crystal	space group	case	method	result
tetragonal FeCuSb	P4/nmm, #129	v_Fe×, Fe-rich	r2SCAN meta-GGA	unrelaxed defect formation energy 0.74 eV; net magnetic moment change Δμ -2.2 μB
Ca2Ag7	Cmcm	neutral Ag vacancy, site 8g at 0.25 0.92 0.25, Ag-rich	r2SCAN meta-GGA	unrelaxed defect formation energy 0.86 eV; net magnetic moment change Δμ 0.0 μB
YScO3	Pnma	neutral Sc vacancy, Sc-rich	r2SCAN meta-GGA	unrelaxed defect formation energy 15.57 eV
Ti3SiN	Cmcm	neutral Si vacancy, Si-rich	r2SCAN meta-GGA	unrelaxed defect formation energy 3.55 eV